C12H8Cl2MnN4 (space group P21/c); r²SCAN+rVV10 and HSE06; position of the strongest infrared absorption band: 188 cm-1; intensity of the strongest IR band: 225 km/mol; total IR intensity: 2137 km/mol; ωLO,max: 3218 cm-1
WVSiGe (space group Pmm2); PET-OMAD-S (machine-learned potential); bulk modulus K: 191 GPa